Calculated properties

formula, symmetry, method, result
lithium silver germanide (Li2AgGe), Fm-3m, DFT (PBE), volume of the unit cell (Z = 4) 245.4 Å³
Ga3NSb2, F222, DFT-LDA, unit cell volume 510.5 Å³; number of atoms in the cell 24
Ni-Au-Li compound NiAu4Li, P4/mmm, HSE06 hybrid DFT, unit cell volume (Z = 1) 93.34 Å³
Li2GeO3, Pnma, r2SCAN meta-GGA, unit-cell volume (Z = 4) 256.3 Å³